Computed values

r2SCAN predicts that triclinic Na6P4O10·4H2O (P-1, No. 2) has an ωLO,max of 3615 cm⁻¹.